Simulation summary

Na₂SiO₂(OH)₂·5H₂O (P2₁, #4) by r2SCAN+rVV10 -> hole density-of-states effective mass 10 m0, 300 K effective density of valence-band states NV 7.9e+20 per cm³, ΔE(VB1–VB2) 0.00 eV
MgIn₂Se₄ (P-1, #2) by r2SCAN+rVV10 -> hole density-of-states effective mass 5.5 m0, 300 K effective density of valence-band states NV 3.3e+20 per cm³, ΔE(VB1–VB2) 0.00 eV
Zn₂MnI₆ (C2/m, #12) by r2SCAN+U+rVV10 -> hole density-of-states effective mass 2.2 m0, 300 K effective density of valence-band states NV 8e+19 per cm³, energy offset ΔE to the next same-spin valence band 0.74 eV
PdS2 (P21/c) by r2SCAN+rVV10 -> hole density-of-states effective mass 2.0 m0, 300 K effective density of valence-band states NV 7.2e+19 per cm³, ΔE(VB1–VB2) 0.89 eV